First-principles data

When a (331) slab of pyrochlore Lu2V2O7 (Fd-3m) (terminated by O over O and Lu3VO4 and, on the other side, terminated by 2 O over O) is calculated with r²SCAN, the mean E_surf is 1.11 J/m2 and the tensile surface stress averaged over both faces and all in-plane directions is 1.5 N/m.